## Cs3LiTi7O16 (No. 1), Ti-on-Li antisite (Ti_Li), in the growth environment that most promotes this defect
r²SCAN with HSE06 band edges results
remark: further charges may be stable
formation energy for EF in the middle of the band gap: -5.19 eV

## CuSi2P3 (No. 44)
r²SCAN + SOC results
remark: The undoped crystal's own electrons and holes change the coefficient by 10 μV/K or more up to 10²⁰ per cm³ at 300 K, up to 10²⁰ at 600 K and up to 10²⁰ at 900 K, and the second set's often at heavier doping and lower temperature too. Those values, of which some even have their sign reversed, hang on the overlap, and on giving electrons and holes the same relaxation time. r2SCAN can close a real gap. HSE06 gives these bands a gap of 0.27 eV
electrical conductivity per relaxation time σ/τ of the undoped material at 300 K: 7.2 ×10¹⁸ per Ω m s
electrical conductivity per relaxation time σ/τ of the undoped material at 600 K: 13 ×10¹⁸ per Ω m s
electrical conductivity per relaxation time σ/τ of the undoped material at 900 K: 20 ×10¹⁸ per Ω m s

## TaNi7Pt4 (No. 2)
r2SCAN results
ΔEf: -0.2 eV per atom

## Mn5Ga(11-1) surface (No. 12)
r2SCAN results
WF: 3.8 eV

## Sn3NO4F3 (No. 146)
HSE06 results
remark: doubtful: two programs disagree under PBEsol
computed minimum direct energy gap: 3.084 eV

## Fe4ZnGa(100) surface (No. 12), 14.0 Å thick layer
HISS results
remark: doubtful: it includes the strain energy of another functional's geometry
γ_surf: 1.8 J/m2

## Ca2Rh3Al9 (No. 63)
r2SCAN results
reflectance (λ = 450 nm): 50 %
reflectance (λ = 550 nm): 42 %
reflectance (λ = 633 nm): 38 %
reflectance (λ = 650 nm): 37 %

## TaCo2Ga (No. 225), -1.2% (001) biaxial strain
v2-sregTM results
DOS within ~0.2 eV of EF: 0.214 states/eV per atom
mean Fermi velocity ⟨vF⟩: 4.484 10⁵ m/s
spin polarisation of the electronic states near the Fermi level: 99.97 %
largest on-site spin moment: 1.058 Bohr magnetons

## Ga2TeS2 (No. 109), S vacancy (V_S)
HSE06 results
charge-state transition level (2+/0) referenced to the VBM: 0.56 eV
charge-state transition level (2+/0) under the CBM: 2.46 eV
acceptor ionization energy (0/-): 2.11 eV
charge-state transition level (0/-) under the CBM: 0.90 eV
charge-state transition level (-/2-) referenced to the VBM: 2.19 eV
charge-state transition level (-/2-) under the CBM: 0.82 eV

## Ba4Si2Te5Se3 (No. 1)
r²SCAN and r²SCAN+rVV10 results
largest linear electro-optic coefficient: 1.14 pm/V
maximum n³r: 17.1 pm/V
largest n³r divided by the dielectric constant along the field: 1.52 pm/V

## RbPaTe3 (No. 194)
r²SCAN shifted to the HSE06 gap + SOC results
computed E_onset − Eg: 0.35 eV
photon energy hν at the 10 per micron onset of direct absorption: 1.37 eV
absorption coefficient at 589 nm from direct transitions: 24 per μm
η_max of an ideal 0.5 μm thick solar cell (direct transitions only): 1.3 %

## Pt2GaSe3 (No. 164)
r²SCAN+rVV10 results
reflectance (λ = 450 nm): 52 %
reflectance (λ = 550 nm): 50 %
reflectance (λ = 633 nm): 51 %
reflectance (λ = 650 nm): 52 %

## MgBr2(0001) on top of Ca2SiO4(100)
r²SCAN+rVV10 with HSE06 band edges results
valence band offset (MgBr2 relative to Ca2SiO4): -2.25 eV
conduction band offset (MgBr2 relative to Ca2SiO4): -2.72 eV

## NiCr2GeO6 (No. 146)
r²SCAN+U results
300 K effective density of valence-band states NV: 1.4e+21 cm^-3
energy offset ΔE to the next same-spin valence band: 0.01 eV
energy separation between the spin-up and spin-down valence-band maxima: 0.60 eV

## ZnCl2(010)/MgF2(110) interface
r²SCAN+rVV10 results
work of interfacial separation: 0.628 J/m2
minimum atom–atom distance between film and substrate: 2.02 Å
interfacial dipole energy: 0.382 eV

## amorphous Si71H29 at 2.056 g/cm³
r²SCAN+rVV10 results
remark: a learned potential made the glass; this method failed its lab check; its conductivities tend to be low
Allen-Feldman thermal conductivity at 100 K: 0.338 W m⁻¹ K⁻¹
Allen-Feldman thermal conductivity at 150 K: 0.432 W m⁻¹ K⁻¹
Allen-Feldman thermal conductivity at 200 K: 0.490 W m⁻¹ K⁻¹
Allen-Feldman thermal conductivity at 250 K: 0.526 W m⁻¹ K⁻¹
Allen-Feldman thermal conductivity at 400 K: 0.576 W m⁻¹ K⁻¹
Allen-Feldman thermal conductivity at 500 K: 0.590 W m⁻¹ K⁻¹

## amorphous ZrO2, Ce on Zr's site, mean over sites
r2SCAN results
remark: the same calculation in HSE06 failed its lab check; a learned potential made the glass
charge-state transition level (+/0) referenced to the VBM: 0.14 eV
acceptor ionization energy (0/-): 2.68 eV

## LiSrSeBr (R-3m)
r²SCAN+rVV10 shifted to the HSE06 gap results
no(589 nm): 2.02
n (E ∥ c, λ = 589 nm): 2.00

## LiYBr4 (No. 10)
rev-vdW-DF2 results
atomic volume: 29 Å³/atom

## VRhB3 (No. 63)
r2SCAN results
C44: 203 GPa
C55: 170 GPa
C66: 161 GPa

## ZrNiCu (No. 107)
r2SCAN results
zirconium 4d occupation number per atom: 3.3
mean energy of the filled zirconium 4d states measured from the Fermi level: -2.64 eV
nickel 3d occupation number per atom: 8.9
mean energy of the filled nickel 3d states measured from the Fermi level: -1.94 eV
copper 3d occupation number per atom: 9.6
mean energy of the filled copper 3d states measured from the Fermi level: -3.54 eV

## ZrAl3(001)/KN3(112) interface
r²SCAN+rVV10 results
remark: this method failed a lab check: work of separation
work of interfacial separation: 0.69 J/m2

## Pd4Cu4Au3 (No. 71)
r2SCAN results
intraband plasma frequency: 6.09 eV
rms electron group velocity at EF: 8.56 ×10⁵ m/s
ρ0λ product: 11.6 ×10⁻¹⁶ Ω m²
lowest Drude plasma frequency: 5.35 eV
maximum plasma frequency: 6.92 eV
resistivity × MFP along the best axis: 8.39 ×10⁻¹⁶ Ω m²

## VCr3As4 (No. 10)
r2SCAN results
total magnetic moment per atom: 0.1 μB/atom